First-principles data

According to r2SCAN+rVV10 with HSE06 band edges, the hexagonal LiO(0001)/tetragonal Ba2CaWO6(101) heterojunction has a valence-band edge of LiO above that of Ba2CaWO6 of 0.381 eV and a conduction-band edge of LiO above that of Ba2CaWO6 of 0.497 eV.
At the r2SCAN level, FeCu4S4 [I-42m] (uniaxially strained by +1% along [001]) shows an a of 5.314 angstrom, a length of lattice vector c of 10.63 angstrom, a crystal density of 4.847 g/cc, a mean nearest-neighbour (NN) spacing of 2.293 angstrom, a minimum distance from S to its nearest neighbors of 2.286 angstrom and a maximum distance from S to its first-shell neighbors of 2.303 angstrom.